Computed values

| Crystal | Space group | Theory | Reflectance (450 nm) [%] | Reflectance (550 nm) [%] | Reflectance (633 nm) [%] | Reflectance (650 nm) [%] |
|---|---|---|---|---|---|---|
| Sr2MgIr3Ga4 | P-4m2 | DFT (r2SCAN) | 57 | 57 | 59 | 59 |
| Sc4Rh2PtIn | R-3m | DFT (r2SCAN) | 33 | 33 | 45 | 49 |
| Mn3Rh4Ge | I4/mmm | DFT (r2SCAN) | 46 | 49 | 52 | 53 |
| V3PtC | Pm-3m | DFT (r2SCAN) | 56 | 52 | 58 | 59 |
| LaPdAl4 | Pmma | DFT (r2SCAN) | 61 | 60 | 58 | 58 |
| NiPd5Se8 | F-43m | DFT (r2SCAN) | 53 | 54 | 63 | 63 |
| YScAu4Zn2 | R-3m | DFT (r2SCAN) | 51 | 57 | 67 | 69 |
| Mg2Rh3Si | Cmmm | DFT (r2SCAN) | 49 | 52 | 54 | 54 |
| Hf3TaC4 | R-3m | DFT (r2SCAN) | 38 | 39 | 36 | 35 |
| La4PtAsS2 | P2/m | r2SCAN+rVV10 | 25 | 24 | 20 | 21 |
| BaMg2GaSi | I4mm | DFT (r2SCAN) | 49 | 45 | 50 | 51 |
| ScNb2Ru3 | P4/mmm | DFT (r2SCAN) | 57 | 55 | 55 | 55 |
| GaGeSb | P-3m1 | r2SCAN+rVV10 | 46 | 43 | 43 | 43 |
| A15 Nb3Rh | - | DFT (r2SCAN) | 65 | 67 | 65 | 66 |
| V4Mo3Ru | P4/mmm | DFT (r2SCAN) | 57 | 60 | 61 | 61 |
| Rh3PtB2 | Pm | DFT (r2SCAN) | 47 | 56 | 59 | 59 |
| BaMg2In2 | P4/mmm | DFT (r2SCAN) | 49 | 61 | 70 | 70 |
| MoIr2Zn | P4/mmm | DFT (r2SCAN) | 58 | 65 | 64 | 64 |
| Nb3C2 | R-3c | DFT (r2SCAN) | 49 | 55 | 58 | 57 |
| Zr5RhZn4 | P4/mmm | DFT (r2SCAN) | 52 | 57 | 57 | 57 |
| VMnFeIr | F-43m | DFT (r2SCAN) | 66 | 59 | 66 | 66 |
| Ti5Mn | P4/mmm | DFT (r2SCAN) | 54 | 51 | 50 | 50 |
| WPtCu | P4/nmm | DFT (r2SCAN) | 60 | 63 | 65 | 65 |
| SmPt2Si2 | P4/nmm | DFT (r2SCAN) | 36 | 43 | 46 | 48 |